According to HSE06 hybrid DFT, La4AsTe3 (R-3m, no. 166) has an electronic DOS in a window of about ±0.2 eV centered on the Fermi energy of 0.417 states/eV per atom.
According to rVV10, Ti2SbTe2 (R-3m, no. 166) has an electronic DOS in a window of about ±0.2 eV centered on the Fermi energy of 0.742 states/eV per atom, a shear modulus (VRH average) of 21.84 GPa, a Young's modulus E in the Hill approximation of 55.91 GPa, an elastic stiffness coefficient c11 of 87.30 GPa, an elastic stiffness coefficient c12 of 26.72 GPa and an elastic stiffness coefficient c13 of 25.83 GPa.
At the DFT (PBEsol) level, ZrPd7Pt (Imm2, no. 44) (fixed WPd7Pt cell) shows an electronic DOS in a window of about ±0.2 eV centered on the Fermi energy of 0.889 states/eV per atom.
At the TM level, the (10-10) face of IrAl2 (P-62m, no. 189) (d_slab = 6.1 Å) (remark: doubtful) shows an electronic DOS in a window of about ±0.2 eV centered on the Fermi energy of 0.482 states/eV per atom.
At the r2SCAN meta-GGA level, TaSiCSn (R3m, no. 160) shows an electronic DOS in a window of about ±0.2 eV centered on the Fermi energy of 0.666 states/eV per atom and a mean magnitude of the group velocity on the Fermi surface of 3.516 10⁵ m/s.
At the HSE06 hybrid DFT level, VCuAl (I4mm, no. 107) (fixed TaCuAl cell) shows an electronic DOS in a window of about ±0.2 eV centered on the Fermi energy of 0.426 states/eV per atom and a mean magnitude of the group velocity on the Fermi surface of 4.326 10⁵ m/s.
According to TM, TiMoCo4Ag2 (P-4m2, no. 115) has an electronic DOS in a window of about ±0.2 eV centered on the Fermi energy of 0.579 states/eV per atom.
According to DFT (PBEsol), FeCo2Ga (Fm-3m) (at 6 GPa) has an electronic DOS in a window of about ±0.2 eV centered on the Fermi energy of 0.290 states/eV per atom, a mean magnitude of the group velocity on the Fermi surface of 5.864 10⁵ m/s, a spin polarization near EF of 49.81 % and a highest spin magnetic moment among all atomic sites of 2.696 μ_B.
At the LAK level, AlB3N3P (R3m) shows an electronic DOS in a window of about ±0.2 eV centered on the Fermi energy of 0.056 states/eV per atom.
According to SOGGA, the (10-10) face of LaScNi2Ga2 (P-3m1, no. 164) (d_slab = 11.0 Å) has an electronic DOS in a window of about ±0.2 eV centered on the Fermi energy of 0.889 states/eV per atom.
At the vdW-DF2 level, CuAuSn (R-3m, no. 166) (fixed CuInSn cell) shows an electronic DOS in a window of about ±0.2 eV centered on the Fermi energy of 0.377 states/eV per atom.
At the LAK level, Hf2RuPt3Si4 (P-4m2) (at 15 GPa) shows an electronic DOS in a window of about ±0.2 eV centered on the Fermi energy of 0.299 states/eV per atom.